DFT results

Within HSE, C12H14O4Zn (Cc) is found to have a calculated monolayer band gap of 6.29 eV. monoclinic C16H12N2O5Pb (C2/c) was studied in r²SCAN+rVV10, where its calculated monolayer band gap equals 1.63 eV, its calculated smallest direct gap of the isolated layer equals 1.68 eV and its calculated energy gap of an isolated layer including spin–orbit effects equals 1.61 eV. Within HSE, trigonal Mg2Al2Se4S (P-3m1) is found to have a calculated monolayer band gap of 2.54 eV.